Calculated properties

crystal  space group  system  theory  remark  result
HfMo4N4Zr3  #107  -  PBEsol  -  K_0 266 GPa
CoNi2Si4  #166  -  MACE-MPA-0 (machine-learned potential)  -  C44 75.81 GPa; Poisson's ratio (Voigt–Reuss–Hill average) 0.406
B2 TiTc(100)/cubic CdTe(100)  -  -  r2SCAN+rVV10  -  shortest nearest-neighbour distance across the interface 2.64 Å; interface dipole 0.00 eV
La5NO2S4  #12  T = 600 K  r2SCAN  -  heat-carrier mean free path (median) 17 nm; κ-weighted median phonon speed 2.5 km/s; median τ_ph (heat carriers) 6.3 ps
Ga2HfZn  #139  -  PBEsol  -  net spin moment 0.0 Bohr magnetons per atom
potassium barium phosphate (KBaPO4)  #62  -  r2SCAN  -  α_e 3.36; polaron binding energy for electrons 152 meV; conduction-band polaron mass 1.0 mₑ; effective longitudinal optical phonon frequency 43 meV
Ge2Rh3Y  #191  -  r2SCAN  -  K_0 174 GPa
Cs2CaPaS4  P2/m  -  r2SCAN+rVV10  -  electron density-of-states effective mass 0.79 mₑ; conduction-band effective DOS at 300 K 1.8e+19 cm^-3; energy separation to the next conduction band of the same spin 0.38 eV; density of states effective mass of holes 24 mₑ; effective density of states at the valence band edge at 300 K 3e+21 cm^-3; separation of the two highest valence bands in the VBM spin channel 1.93 eV
VNi2Al  Fm-3m  (110) surface, 10.1 Å film  LDA  -  WF 4.8 eV
lutetium pyrogermanate (Lu2Ge2O7)  #12  n-type conduction  HSE06+SOC  -  maximum PF/τ at 300 K 2.6 ×10¹⁰ W/(m K² s); maximum PF/τ at 600 K 7.4 ×10¹⁰ W/(m K² s); maximum PF/τ at 900 K 13 ×10¹⁰ W/(m K² s)
Bi2CmO4At  #123  -  r2SCAN  -  hole effective mass m_h* in the (001) plane 1.0 mₑ
AuMgSb  #186  -  r2SCAN  -  V/N 23 Å³/atom
orthorhombic dicalcium silicide  -  -  r2SCAN  -  one-dimensional rms displacement of Ca atoms at 298 K 0.117 Å; one-dimensional rms displacement of Si atoms at 298 K 0.107 Å
In8La2Ru  #123  99Ru Mössbauer spectrum  r2SCAN  -  ruthenium isomer shift referenced to metallic ruthenium -0.60 mm/s; Ru quadrupole interaction eQV_zz -0.11 mm/s; V_zz at the Ru nucleus -1.43 ×10²¹ V/m²; η_Q(Ru) 0.00
ordered Mg0.5Cd0.5S  #115  -  r2SCAN  signs depend on the cell's orientation  electro-optic coefficient r51 1.79 pm/V; electro-optic coefficient r13 1.63 pm/V
AlEu  #59  -  r2SCAN  -  density of electronic states at ε_F 0.72 per eV per atom
BiCdSbSr2  #36  -  r2SCAN shifted to the HSE06 gap+SOC  -  computed excess of the optical onset over the energy gap 0.00 eV; direct absorption onset at α = 10 μm⁻¹ 1.77 eV; α_direct at λ = 589 nm 20 per μm; η_max of an ideal 0.5 μm thick solar cell (direct transitions only) 6.4 %
hexagonal Zr5Ge3(10-10)/cubic SrTiO3(110) contact  -  -  r2SCAN+rVV10 with HSE06 band edges  this method failed a lab check: a barrier's change between two metals on one substrate  electron Schottky barrier 0.08 eV; hole Schottky barrier 3.25 eV
B2F8V  #15  -  r2SCAN+U  -  site-averaged V spin moment (incl. induced contributions) 3 Bohr magnetons
Nb2Ti6VZn3  #65  (001) plane strained biaxially by -1.2%  PET-OMat-S (machine-learned potential)  -  softest optical mode frequency at q = 0 (negative if unstable) 55.23 cm^-1
AlB2Li3O6  #2  T = 600 K  r2SCAN  -  median v_g (heat carriers, highest-κ direction) 3.3 km/s; median phonon lifetime (heat-carrying modes, κ_max direction) 2.3 ps
L21 Co2GaTi  -  -  r2SCAN  -  K_0 176 GPa
Cr2O4Sr  #59  Vac_Cr[0], in the chromium-rich limit, 4e position at fractional coordinates 0.25, 0.01, 0.5  r2SCAN+U  -  ΔE_f 6.0 eV
Al4AsPSb2  #121  -  TASK  -  hole effective mass (harmonic mean over directions) 0.298 mₑ
LaCrS3  Pnma  (001) surface, 6.5 Å film  optB88-vdW  doubtful: it includes the strain energy of another functional's geometry  surface formation energy 1.1 J/m^2
barium triselenide (BaSe3)  #113  -  the RPA on formation and cohesion (on r2SCAN's orbitals)  -  RPA cohesive energy 3.49 eV/atom; compound formation energy from RPA total energies -1.264 eV/atom
Mg8Sc2Y  #12  -  r2SCAN  -  Mg–Mg nearest-neighbor distance 2.98 Å; shortest Sc–Mg distance 3.05 Å; shortest Y–Mg distance 3.17 Å
EuSb2F12  C2  -  r2SCAN+rVV10  -  plasma energy 0.55 eV; v_F,rms 1.05 ×10⁵ m/s; ρ_0λ product 317 ×10⁻¹⁶ Ω m²; ω_p,min 0.54 eV; ħω_p (max) 0.57 eV; best-axis ρλ 311 ×10⁻¹⁶ Ω m²
alpha-CuI2O6  -  -  r2SCAN  -  highest spin moment of any atom 0.703 Bohr magnetons
C10H6CuN6O8  #2  -  r2SCAN+rVV10  -  nitrogen 2p occupation number per atom 2.5; occupied N 2p band centre relative to the VBM -5.57 eV; hydrogen 1s occupation number per atom 0.6; occupied H 1s band centre relative to the VBM -6.53 eV
VPd3 on ZnO(0001)  -  -  r2SCAN  -  interfacial energy σ 0.78 J/m^2
ordered Cd0.8Zn0.2Se  #160  -  HSE06+SOC  -  σ_a/τ (undoped, 900 K) 0.00056 ×10¹⁸ per Ω m s; intrinsic c-axis conductivity per unit relaxation time (σ_c/τ) at T = 900 K 0.00051 ×10¹⁸ per Ω m s